DFT results

RbSeH (P21/m) by r²SCAN+rVV10 -> constant-volume heat capacity at 50 K 36.0 J/(mol K), constant-volume heat capacity at 100 K 49.2 J/(mol K), constant-volume heat capacity at 200 K 59.4 J/(mol K), constant-volume heat capacity at 298 K 63.0 J/(mol K), constant-volume heat capacity at 600 K 66.6 J/(mol K), constant-volume heat capacity at 1000 K 69.6 J/(mol K) [observed: RbSeH (α): heat capacity = 16.4 cal/(mol K) (298 to 420 K, constant Cp from heat content over range)]
La$_6$WO$_{12}$ (R$\bar{3}$, rhombohedral) by DFT (r2SCAN) -> constant-volume heat capacity at 50 K 80 J/(mol K), constant-volume heat capacity at 100 K 192 J/(mol K), constant-volume heat capacity at 200 K 332 J/(mol K), constant-volume heat capacity at 298 K 393 J/(mol K), constant-volume heat capacity at 600 K 450 J/(mol K), constant-volume heat capacity at 1000 K 466 J/(mol K)
Ag2HgSnTe3S (Cm) by r²SCAN+rVV10 -> constant-volume heat capacity at 50 K 105.6 J/(mol K), constant-volume heat capacity at 100 K 156.8 J/(mol K), constant-volume heat capacity at 200 K 185.6 J/(mol K), constant-volume heat capacity at 298 K 192.8 J/(mol K), constant-volume heat capacity at 600 K 197.6 J/(mol K), constant-volume heat capacity at 1000 K 199.2 J/(mol K)
sodium tetrafluoroantimonate (NaSbF4) (P2$_1$/c, monoclinic) by r²SCAN+rVV10 -> constant-volume heat capacity at 50 K 36.0 J/(mol K), constant-volume heat capacity at 100 K 73.2 J/(mol K), constant-volume heat capacity at 200 K 114.0 J/(mol K), constant-volume heat capacity at 298 K 130.2 J/(mol K), constant-volume heat capacity at 600 K 144.0 J/(mol K), constant-volume heat capacity at 1000 K 147.6 J/(mol K)
LaCrOS$_2$ (Pnma, orthorhombic) by DFT (r2SCAN) -> constant-volume heat capacity at 50 K 19.0 J/(mol K), constant-volume heat capacity at 100 K 54.0 J/(mol K), constant-volume heat capacity at 200 K 93.5 J/(mol K), constant-volume heat capacity at 298 K 108.5 J/(mol K), constant-volume heat capacity at 600 K 120.0 J/(mol K), constant-volume heat capacity at 1000 K 123.0 J/(mol K)
conichalcite (calcium copper arsenate hydroxide) (CaCu(AsO4)(OH)) by DFT (r2SCAN) -> constant-volume heat capacity at 50 K 23.4 J/(mol K), constant-volume heat capacity at 100 K 68.4 J/(mol K), constant-volume heat capacity at 200 K 124.2 J/(mol K), constant-volume heat capacity at 298 K 154.8 J/(mol K), constant-volume heat capacity at 600 K 194.4 J/(mol K), constant-volume heat capacity at 1000 K 208.8 J/(mol K)
Ba$_2$CaAg$_2$S$_4$ (C2/m, monoclinic) by r²SCAN+rVV10 -> constant-volume heat capacity at 50 K 83.7 J/(mol K), constant-volume heat capacity at 100 K 153.9 J/(mol K), constant-volume heat capacity at 200 K 201.6 J/(mol K), constant-volume heat capacity at 298 K 213.3 J/(mol K), constant-volume heat capacity at 600 K 221.4 J/(mol K), constant-volume heat capacity at 1000 K 223.2 J/(mol K)
AgScSi$_2$O$_6$ (C2/c, monoclinic) by DFT (r2SCAN) -> constant-volume heat capacity at 50 K 28 J/(mol K), constant-volume heat capacity at 100 K 69 J/(mol K), constant-volume heat capacity at 200 K 132 J/(mol K), constant-volume heat capacity at 298 K 170 J/(mol K), constant-volume heat capacity at 600 K 220 J/(mol K), constant-volume heat capacity at 1000 K 238 J/(mol K)
magnesium indium telluride (MgIn2Te4) (I$\bar{4}$, tetragonal) by r²SCAN+rVV10 -> constant-volume heat capacity at 50 K 83.3 J/(mol K), constant-volume heat capacity at 100 K 132.3 J/(mol K), constant-volume heat capacity at 200 K 161.0 J/(mol K), constant-volume heat capacity at 298 K 168.0 J/(mol K), constant-volume heat capacity at 600 K 172.9 J/(mol K), constant-volume heat capacity at 1000 K 174.3 J/(mol K)
Mg$_2$AlO$_2$(BO$_3$) (Pbam, orthorhombic) by DFT (r2SCAN) -> constant-volume heat capacity at 50 K 4.5 J/(mol K), constant-volume heat capacity at 100 K 30.6 J/(mol K), constant-volume heat capacity at 200 K 99.0 J/(mol K), constant-volume heat capacity at 298 K 141.3 J/(mol K), constant-volume heat capacity at 600 K 193.5 J/(mol K), constant-volume heat capacity at 1000 K 212.4 J/(mol K)
PrZr$_2$F$_{11}$ (Ibam, orthorhombic) by DFT (r2SCAN) -> constant-volume heat capacity at 50 K 63 J/(mol K), constant-volume heat capacity at 100 K 150 J/(mol K), constant-volume heat capacity at 200 K 252 J/(mol K), constant-volume heat capacity at 298 K 295 J/(mol K), constant-volume heat capacity at 600 K 333 J/(mol K), constant-volume heat capacity at 1000 K 343 J/(mol K)
BeSnP2 (I-42d) by DFT (r2SCAN) -> constant-volume heat capacity at 50 K 15.2 J/(mol K), constant-volume heat capacity at 100 K 36.0 J/(mol K), constant-volume heat capacity at 200 K 66.8 J/(mol K), constant-volume heat capacity at 298 K 81.2 J/(mol K), constant-volume heat capacity at 600 K 94.4 J/(mol K), constant-volume heat capacity at 1000 K 97.6 J/(mol K)
CrB-type niobium monoboride (NbB) by DFT (r2SCAN) -> constant-volume heat capacity at 50 K 2.2 J/(mol K), constant-volume heat capacity at 100 K 11.6 J/(mol K), constant-volume heat capacity at 200 K 27.4 J/(mol K), constant-volume heat capacity at 298 K 36.4 J/(mol K), constant-volume heat capacity at 600 K 45.8 J/(mol K), constant-volume heat capacity at 1000 K 48.4 J/(mol K)
Cu2GeSeS2 (Imm2) by DFT (r2SCAN) -> constant-volume heat capacity at 50 K 44.4 J/(mol K), constant-volume heat capacity at 100 K 87.6 J/(mol K), constant-volume heat capacity at 200 K 125.4 J/(mol K), constant-volume heat capacity at 298 K 137.4 J/(mol K), constant-volume heat capacity at 600 K 146.4 J/(mol K), constant-volume heat capacity at 1000 K 148.2 J/(mol K)
Ga2Al2GeO8 (C2/m) by DFT (r2SCAN) -> constant-volume heat capacity at 50 K 16 J/(mol K), constant-volume heat capacity at 100 K 64 J/(mol K), constant-volume heat capacity at 200 K 160 J/(mol K), constant-volume heat capacity at 298 K 221 J/(mol K), constant-volume heat capacity at 600 K 290 J/(mol K), constant-volume heat capacity at 1000 K 311 J/(mol K)
fcc nickel (Ni) by DFT (r2SCAN) -> constant-volume heat capacity at 50 K 3.2 J/(mol K), constant-volume heat capacity at 100 K 12.4 J/(mol K), constant-volume heat capacity at 200 K 20.5 J/(mol K), constant-volume heat capacity at 298 K 22.8 J/(mol K), constant-volume heat capacity at 600 K 24.4 J/(mol K), constant-volume heat capacity at 1000 K 24.7 J/(mol K) [observed: heat capacity = 27 J/(mol K) (mean value from 0 C)]
Ba$_2$Ag$_2$SbP (P$\bar{6}$m2, hexagonal) by r²SCAN+rVV10 -> constant-volume heat capacity at 50 K 78.6 J/(mol K), constant-volume heat capacity at 100 K 121.2 J/(mol K), constant-volume heat capacity at 200 K 141.0 J/(mol K), constant-volume heat capacity at 298 K 145.8 J/(mol K), constant-volume heat capacity at 600 K 148.8 J/(mol K), constant-volume heat capacity at 1000 K 149.4 J/(mol K)
MnFeTi(PO$_4$)$_3$ (R3c, rhombohedral) by r²SCAN+U -> constant-volume heat capacity at 50 K 41 J/(mol K), constant-volume heat capacity at 100 K 117 J/(mol K), constant-volume heat capacity at 200 K 229 J/(mol K), constant-volume heat capacity at 298 K 295 J/(mol K), constant-volume heat capacity at 600 K 389 J/(mol K), constant-volume heat capacity at 1000 K 425 J/(mol K)
C$_6$H$_{16}$Br$_4$Cu$_2$N$_2$ (P2$_1$/c, monoclinic) by r²SCAN+rVV10 -> constant-volume heat capacity at 50 K 114 J/(mol K), constant-volume heat capacity at 100 K 189 J/(mol K), constant-volume heat capacity at 200 K 258 J/(mol K), constant-volume heat capacity at 298 K 309 J/(mol K), constant-volume heat capacity at 600 K 456 J/(mol K), constant-volume heat capacity at 1000 K 570 J/(mol K)
magnesium orthogermanate (Mg2GeO4) (Pnma, orthorhombic) by DFT (r2SCAN) -> constant-volume heat capacity at 50 K 9.8 J/(mol K), constant-volume heat capacity at 100 K 39.9 J/(mol K), constant-volume heat capacity at 200 K 95.2 J/(mol K), constant-volume heat capacity at 298 K 126.0 J/(mol K), constant-volume heat capacity at 600 K 158.9 J/(mol K), constant-volume heat capacity at 1000 K 168.7 J/(mol K)
IrAsS (Pca2$_1$, orthorhombic) by DFT (r2SCAN) -> constant-volume heat capacity at 50 K 9.6 J/(mol K), constant-volume heat capacity at 100 K 31.5 J/(mol K), constant-volume heat capacity at 200 K 56.7 J/(mol K), constant-volume heat capacity at 298 K 65.7 J/(mol K), constant-volume heat capacity at 600 K 72.3 J/(mol K), constant-volume heat capacity at 1000 K 73.8 J/(mol K)
ordered Bi$_2$Te$_{2.5}$S$_{0.5}$ (Cm, monoclinic) by r²SCAN+rVV10 -> constant-volume heat capacity at 50 K 74.5 J/(mol K), constant-volume heat capacity at 100 K 106.5 J/(mol K), constant-volume heat capacity at 200 K 119.5 J/(mol K), constant-volume heat capacity at 298 K 122.5 J/(mol K), constant-volume heat capacity at 600 K 124.0 J/(mol K), constant-volume heat capacity at 1000 K 124.5 J/(mol K)
AgBiSe3 (Cmcm) by r²SCAN+rVV10 -> constant-volume heat capacity at 50 K 72.0 J/(mol K), constant-volume heat capacity at 100 K 103.5 J/(mol K), constant-volume heat capacity at 200 K 118.5 J/(mol K), constant-volume heat capacity at 298 K 121.5 J/(mol K), constant-volume heat capacity at 600 K 124.0 J/(mol K), constant-volume heat capacity at 1000 K 124.5 J/(mol K)
MgCuP (Pnma, orthorhombic) by DFT (r2SCAN) -> constant-volume heat capacity at 50 K 15.6 J/(mol K), constant-volume heat capacity at 100 K 39.9 J/(mol K), constant-volume heat capacity at 200 K 61.5 J/(mol K), constant-volume heat capacity at 298 K 68.4 J/(mol K), constant-volume heat capacity at 600 K 73.2 J/(mol K), constant-volume heat capacity at 1000 K 74.1 J/(mol K)